With r2SCAN+rVV10, we obtain for Sn2PtSe6 in R-3, No. 148 a unit-cell volume (hexagonal axes) of 673.2 Å³, a number of atoms in the cell of 27 and a volume per atom of 24.93 Å³. Calculations on W in Pm-3n, No. 223 with PBEsol yield a unit cell volume (8 atoms) of 127.5 Å³. Calculations on Cs3FeSe4 in I4/mmm with HSE06 (remark: not the ground state) yield a volume of the unit cell (Z = 2) of 654.5 Å³ and a volume per atom of 40.91 Å³. With r2SCAN, we obtain for Mo2N3 in C2/m a unit cell volume (Z = 8) of 398.8 Å³ and a volume per atom of 9.970 Å³.